DFT results

Al2(CN2)3 (R-3c) was studied in r2SCAN, where its unit cell volume (hexagonal axes) equals 700.9 Å³ and its number of atoms in the cell equals 66.

Cu2CaGeTe4 (Fmm2) was studied in MACE-MPA-0 (machine-learned potential), where its unit cell volume (32 atoms) equals 993.7 Å³.

lanthanum scandium oxide (LaScO2) (C2/m) was studied in PBEsol, where its unit cell volume (8 atoms) equals 152.2 Å³.

Within PBEsol, tantalum tungsten niobium phosphide (Ta2WNbP4) (P3m1) is found to have a cell volume of 121.4 Å³ and a number of formula units Z of 1.

intermetallic Co3Ir7 (C2/m) was studied in r2SCAN, where its volume of the conventional unit cell (20 atoms) equals 267.2 Å³.

Within r2SCAN, NaTl(BH4)2 (R-3m) is found to have a conventional cell volume (hexagonal axes, Z = 3) of 397.8 Å³ and a volume per atom of 11.05 Å³.

Within PET-OMat-S (machine-learned potential), Sn2Si4GeC (Pm) is found to have a unit cell volume of 170.6 Å³ and a number of formula units Z of 1.

KBaCo2O4 (I-4) was studied in r2SCAN+U, where its unit-cell volume (Z = 2) equals 240.0 Å³.